According to r²SCAN with HSE06 band edges, O vacancy in cubic Y2O3 (space group Ia-3) (remark: further charges may be stable) has a number of unpaired electrons in the +2 charge state of 0.00, a number of unpaired electrons in the +1 charge state of 1, a number of unpaired electrons in the 0 charge state of 0.00 and a number of unpaired electrons in the -1 charge state of 1.
At the r²SCAN with HSE06 band edges level, Zr incorporated on the Bi sublattice in Bi2O3 (space group P21/c, #14) (crystallographic site 4e, x/a = 0.07, y/b = 0.13, z/c = 0.16) shows a number of unpaired electrons in the +1 charge state of 0.00, a number of unpaired electrons in the 0 charge state of 1 and a number of unpaired electrons in the -1 charge state of 0.00.
According to r²SCAN+rVV10 with HSE06 band edges, a Te vacancy in Au3NbTe4 (space group P-43m, #215) has a number of unpaired electrons in the 0 charge state of 0.00, a number of unpaired electrons in the -1 charge state of 1 and a number of unpaired electrons in the -2 charge state of 0.00.
At the r²SCAN+rVV10 with HSE06 band edges level, vanadium incorporated on the Nb sublattice in sulvanite Cu3NbTe4 (space group P-43m, #215) shows a number of unpaired electrons in the 0 charge state of 0.00 and a number of unpaired electrons in the -1 charge state of 1.
According to r²SCAN with HSE06 band edges, a Ca-on-In antisite defect in Ca3InP3 (space group Pnma, #62) (remark: further charges may be stable) has a number of unpaired electrons in the 0 charge state of 1 and a number of unpaired electrons in the -1 charge state of 0.00.
At the r²SCAN+rVV10 with HSE06 band edges level, Si incorporated on the P sublattice in K4BeP2 (space group R-3m, #166) shows a number of unpaired electrons in the +1 charge state of 2, a number of unpaired electrons in the 0 charge state of 1 and a number of unpaired electrons in the -1 charge state of 0.00.
According to r²SCAN+rVV10 with HSE06 band edges, Rb vacancy in Rb2SrThS4 (space group P2/m) (site 1a at 0 0 0) (remark: further charges may be stable) has a number of unpaired electrons in the 0 charge state of 1 and a number of unpaired electrons in the -1 charge state of 0.00.
According to r²SCAN+rVV10 with HSE06 band edges, S incorporated on the O sublattice in C16H12N2O8 (space group P-1, #2) (Wyckoff 2i, at 0.25 0.5 0.7 in direct coordinates) has a number of unpaired electrons in the +1 charge state of 1 and a number of unpaired electrons in the 0 charge state of 0.00.
According to r²SCAN with HSE06 band edges, Ni incorporated on the Be sublattice in Ag2BeSiSe4 (space group I-4, #82) has a number of unpaired electrons in the +1 charge state of 3, a number of unpaired electrons in the 0 charge state of 2 and a number of unpaired electrons in the -1 charge state of 1.
According to r²SCAN+rVV10 with HSE06 band edges, interstitial Cl in ScOCl (space group Pmmn, #59) has a number of unpaired electrons in the +1 charge state of 0.00, a number of unpaired electrons in the 0 charge state of 1 and a number of unpaired electrons in the -1 charge state of 0.00.
According to r²SCAN with HSE06 band edges, C incorporated on the O sublattice in SrAl4O7 (space group C2/c, #15) (8f site at (0.19, 0.45, 0.1)) has a number of unpaired electrons in the +4 charge state of 0.00, a number of unpaired electrons in the +3 charge state of 1, a number of unpaired electrons in the +2 charge state of 0.00, a number of unpaired electrons in the +1 charge state of 1, a number of unpaired electrons in the 0 charge state of 0.00 and a number of unpaired electrons in the -1 charge state of 1.
At the r²SCAN with HSE06 band edges level, an Al vacancy in alpha-CuAlCl4 shows a number of unpaired electrons in the -2 charge state of 1 and a number of unpaired electrons in the -3 charge state of 0.00.
At the r²SCAN+rVV10 with HSE06 band edges level, interstitial Cl in Cs2NaErCl6 (space group Fm-3m, #225) shows a number of unpaired electrons in the +1 charge state of 0.00, a number of unpaired electrons in the 0 charge state of 1 and a number of unpaired electrons in the -1 charge state of 0.00.
According to r²SCAN with HSE06 band edges, interstitial O in MgGe2O5 (space group P-1) has a number of unpaired electrons in the +2 charge state of 0.00, a number of unpaired electrons in the +1 charge state of 1, a number of unpaired electrons in the 0 charge state of 0.00, a number of unpaired electrons in the -1 charge state of 1 and a number of unpaired electrons in the -2 charge state of 0.00.
At the r²SCAN with HSE06 band edges level, N on S's site in chalcopyrite AgInS2 (space group I-42d) shows a number of unpaired electrons in the 0 charge state of 1 and a number of unpaired electrons in the -1 charge state of 0.00.
At the r²SCAN with HSE06 band edges level, a Be vacancy in chalcopyrite BeSiN2 shows a number of unpaired electrons in the -1 charge state of 1 and a number of unpaired electrons in the -2 charge state of 0.00.
At the r²SCAN+rVV10 with HSE06 band edges level, Si on Al's site in AlSb (space group F-43m) shows a number of unpaired electrons in the +1 charge state of 0.00, a number of unpaired electrons in the 0 charge state of 1 and a number of unpaired electrons in the -1 charge state of 0.00.
At the r²SCAN with HSE06 band edges level, a Mg vacancy in Mg4Sb2O9 (space group P-3c1, #165) (Wyckoff 4d, x = 1/3, y = 2/3, z = 0.31) shows a number of unpaired electrons in the -1 charge state of 1 and a number of unpaired electrons in the -2 charge state of 0.00.
According to r²SCAN+rVV10 with HSE06 band edges, Mg on In's site in SrIn2Se4 (space group Fddd) (site 32h at 0.09 0.0 0.95) (remark: further charges may be stable) has a number of unpaired electrons in the 0 charge state of 1 and a number of unpaired electrons in the -1 charge state of 0.00.
At the r²SCAN with HSE06 band edges level, N incorporated on the Se sublattice in FeSbSe (space group P21/c, #14) shows a number of unpaired electrons in the +3 charge state of 2 and a number of unpaired electrons in the +2 charge state of 1.
According to r²SCAN+rVV10 with HSE06 band edges, N vacancy in ThNBr (space group P4/nmm) (remark: further charges may be stable) has a number of unpaired electrons in the +3 charge state of 0.00, a number of unpaired electrons in the +2 charge state of 1 and a number of unpaired electrons in the +1 charge state of 0.00.
According to r²SCAN with HSE06 band edges, interstitial N in wurtsalt ZnZrN2 (space group P3m1) (remark: further charges may be stable) has a number of unpaired electrons in the +3 charge state of 0.00, a number of unpaired electrons in the +2 charge state of 1, a number of unpaired electrons in the +1 charge state of 0.00, a number of unpaired electrons in the -1 charge state of 0.00 and a number of unpaired electrons in the -3 charge state of 0.00.
At the r²SCAN with HSE06 band edges level, F incorporated on the O sublattice in alpha-ZrW2O8 (Wyck. 4a, frac. coords. 0.48 0.48 0.48) shows a number of unpaired electrons in the +1 charge state of 0.00 and a number of unpaired electrons in the 0 charge state of 1.
At the r²SCAN with HSE06 band edges level, In vacancy in Sr2InTaO6 (space group P21/c) shows a number of unpaired electrons in the +3 charge state of 0.00, a number of unpaired electrons in the +1 charge state of 0.00, a number of unpaired electrons in the -2 charge state of 1 and a number of unpaired electrons in the -3 charge state of 0.00.
According to r²SCAN with HSE06 band edges, Li vacancy in LiCuO (space group I4/mmm) has a number of unpaired electrons in the 0 charge state of 1 and a number of unpaired electrons in the -1 charge state of 0.00.
According to r²SCAN with HSE06 band edges, interstitial H in CaSe2O5 (space group Pbca) has a number of unpaired electrons in the +1 charge state of 0.00, a number of unpaired electrons in the 0 charge state of 1 and a number of unpaired electrons in the -1 charge state of 0.00.
At the r²SCAN with HSE06 band edges level, Al incorporated on the Ge sublattice in ordered Sn0.75Ge0.25O2 (space group Immm, #71) (remark: further charges may be stable) shows a number of unpaired electrons in the 0 charge state of 1 and a number of unpaired electrons in the -1 charge state of 0.00.
At the r²SCAN with HSE06 band edges level, Ge vacancy in SrMgGe (space group Pnma) shows a number of unpaired electrons in the +2 charge state of 0.00 and a number of unpaired electrons in the +1 charge state of 1.
At the r²SCAN with HSE06 band edges level, interstitial H in BaSrCu2Se2F2 (space group P4mm, #99) shows a number of unpaired electrons in the +1 charge state of 0.00, a number of unpaired electrons in the 0 charge state of 1 and a number of unpaired electrons in the -1 charge state of 0.00.
According to r²SCAN with HSE06 band edges, interstitial Ge in orthorhombic ZnGeN2 (remark: further charges may be stable) has a number of unpaired electrons in the +4 charge state of 0.00, a number of unpaired electrons in the +2 charge state of 0.00, a number of unpaired electrons in the +1 charge state of 1, a number of unpaired electrons in the 0 charge state of 0.00 and a number of unpaired electrons in the -1 charge state of 1.
At the r²SCAN with HSE06 band edges level, O vacancy in K2ZrSi3O9 (space group P63/m) (site 6h at 0.48 0.39 0.25) shows a number of unpaired electrons in the +2 charge state of 0.00, a number of unpaired electrons in the 0 charge state of 0.00 and a number of unpaired electrons in the -1 charge state of 1.
At the r²SCAN+rVV10 with HSE06 band edges level, Te incorporated on the Sb sublattice in Ca5Al2Sb6 (space group Pbam, #55) (Wyckoff site 4h, x = 0.16, y = 0.09, z = 0.5) (remark: further charges may be stable) shows a number of unpaired electrons in the +1 charge state of 0.00 and a number of unpaired electrons in the 0 charge state of 1.